Computed values

Task: estimate the r2SCAN+rVV10 result for CoSnSe3 (space group P21/m).
Answer: interlayer d-spacing of the bulk 8.94 Å and nearest atom-pair distance across the interlayer gap 3.74 Å

Q: What does r2SCAN+rVV10 give for BaSr2Pt (space group Cmcm)?
A: The interlayer d-spacing of the bulk is 7.22 Å and the nearest atom-pair distance across the interlayer gap is 4.45 Å.